{"formula": "ZrTiTa₂Mo₆", "sg": "Amm2", "xc": "hybrid DFT (HSE06)", "remark": "doubtful: it includes the strain energy of another functional's geometry", "energy of mixing from TiTaMo3 and ZrTaMo3 in the Fmm2 structure [meV/atom]": 4.345}